| crystal | symmetry | functional | high-frequency dielectric constant | lowest optical phonon frequency at Γ [cm^-1] | wavenumber of the highest vibrational mode at the Brillouin zone center with TO–LO splitting [cm^-1] | lowest IR-active phonon frequency [cm^-1] | static birefringence Δn(0) |
|---|---|---|---|---|---|---|---|
| Na3Li2Cu3Ti4O12 | P-1 | r²SCAN+U | 4.95 | 72 | 775 | 142 | 2.45 |